Computed values

We ran r2SCAN with HSE06 band edges on kesterite-type SnZnCu2Se4 and found that its p-type limit of E_F − E_V is 0.12 eV and its n-type Fermi-level limit below the conduction band edge is 0.17 eV.

We ran r2SCAN+rVV10 on KNd(SO4)2 (P-1) and found that its theoretical density is 4.03 g/cm3 and its signed distance to the hull of all other phases (positive above) is -41 meV per atom. As measured, it has a density of 3.7 g/cm³ (triclinic, pycnometry).

When tetragonal SnNi2LaSb (P4/nmm, #129) is calculated with r2SCAN, the ε_1 at 633 nm is -0.62 and the imaginary permittivity ε″ at 633 nm is 15.

When a neutral Ni-on-Co antisite defect (site 1 of 3) in orthorhombic GaNi2Co5 (Amm2, #38) (32-atom cell, from the pure elements) is calculated with PBEsol, the defect formation enthalpy ΔH_f is 0.05 eV.

When trigonal RhKIO6 (P312, #149) is calculated with r2SCAN, the N_v at 300 K is 1.3e+20 cm⁻³, the valence-band separation E_v1 − E_v2 within the VBM spin channel is 0.31 eV and the energy distance to the opposite-spin VBM is 0.22 eV.

When tetragonal ordered Cs0.5Rb1.5Te (P-4m2, #115) is calculated with SevenNet-l3i5 (machine-learned potential), the E_f is -1.03 eV per atom.

When rhombohedral SnSc2CoO6 (R3, #146) is calculated with r2SCAN+U, the elastic constant C11 is 301 GPa, the elastic constant C12 is 159 GPa, the elastic constant C13 is 117 GPa, the elastic constant C33 is 251 GPa, the elastic constant C44 is 69.7 GPa and the elastic constant C14 is 8.9 GPa.

When PtSeS/MoxW1−xS2 (x = 0.25) bilayer is calculated with r2SCAN+rVV10 with HSE06 band edges, the CBM of PtSeS relative to Mo0.25W0.75S2 is -0.683 eV.

We ran r2SCAN on tetragonal CuPtTi2 (P4/mmm, #123) and found that its N(E_F) with SOC is 0.82 per eV per atom and its SOC-corrected cohesive energy is 5.13 eV per atom.

When substitutional F on the O site in rutile SnO2 (P4_2/mnm, #136) is calculated with DD-RSH-CAM (remark: further charges may be stable), the (+/0) donor level below the conduction band is 0.03 eV.

When Mg2Rh3Sb (P-3m1) is calculated with r2SCAN, the bare plasma frequency ω_pl is 4.03 eV, the root-mean-square Fermi velocity is 5.35 ×10⁵ m/s, the ρ·λ is 19.3 ×10⁻¹⁶ Ω m², the minimum plasma frequency is 3.95 eV, the maximum plasma frequency is 4.19 eV and the electrical resistivity times electron mean free path (ρ·λ) for transport along the best axis is 19.2 ×10⁻¹⁶ Ω m².

We ran r2SCAN with spin–orbit coupling on triclinic C12H7BrN2O2S (P-1, #2) and found that its magnitude of the valence-band spin splitting is 0.00 meV, its spin-splitting coefficient α_VB is 0.00 eV Å, its spin-orbit-induced spin splitting in the conduction band is 0.00 meV and its spin-splitting parameter α of the conduction band is 0.00 eV Å.

We ran HSE06 on substitutional Sr on the Ag site in tetragonal Cu2AgPS4 (I-42m, #121) and found that its (+/−) transition level above the valence band is 1.91 eV and its (+/−) transition level below the conduction band is 0.62 eV.

We ran r2SCAN on hexagonal AuEuP (P6_3/mmc, #194) and found that its Eu 5d projected DOS at the Fermi level (states/eV per Eu atom) is 0.19, its Eu 4f projected DOS at the Fermi level (states/eV per Eu atom) is 0.34, its Au 5d projected DOS at the Fermi level (states/eV per Au atom) is 0.027 and its P 3p projected DOS at the Fermi level (states/eV per P atom) is 0.070.

We ran MS-PBEl on orthorhombic Al5LiIr6 (Cmmm, #65) (+0.5% uniaxial strain along [001]) and found that its calculated VBM–CBM gap is 0.00 eV.

When the AlAsO4(01-12)/InNbO4(010) heterojunction is calculated with r2SCAN+rVV10 with HSE06 band edges, the CBM of AlAsO4 relative to InNbO4 is 1.31 eV.